First-principles data

Compound	Space group	Theory	Result
Li2C12ICl	P3	r²SCAN+rVV10	unit cell volume 212.8 Å³; number of formula units Z 1; volume per atom 13.30 Å³
NbRu2Ir	P4/mmm, tetragonal	DFT-r2SCAN	unit-cell volume (4 atoms) 58.40 Å³
LaScBi2O6	R3, rhombohedral	DFT-PBE	volume of the conventional unit cell (hexagonal axes) 478.8 Å³; number of formula units Z 3
NbNiAs	P-62m, hexagonal	DFT-r2SCAN	volume of the conventional unit cell 127.6 Å³; number of atoms in the cell 9
Ta6PdAu	P4/mmm, tetragonal	EAM (force field)	unit cell volume 289.8 Å³; number of atoms in the cell 16; volume per atom 18.11 Å³
NaLiCuPS4	I-4, tetragonal	DFT-PBEsol	conventional cell volume (Z = 2) 306.6 Å³
YAg2	I4/mmm, tetragonal	BLYP	unit cell volume 137.9 Å³; number of atoms in the cell 6; volume per atom 22.99 Å³
Nb3Sc2Zn	P4/mmm, tetragonal	DFT-HSE06	unit cell volume (6 atoms) 113.1 Å³